Q: What does r2SCAN give for orthorhombic TlLiCl₂ (No. 63) (-1.5% biaxial strain in the (010) plane)?
A: The longest distance from Tl to its first shell of neighbours is 3.273 Å and the strain normal to the (010) plane is 1.588 %.